DFT results

Q: What does r2SCAN give for MoNb4Ge5Sb5 (P4/n)?
A: The conventional cell volume is 567.9 Å³ and the number of atoms in the cell is 30.

Task: estimate the PBEsol result for BaFCl (P-6m2).
Answer: conventional cell volume 72.52 Å³ and number of formula units Z 1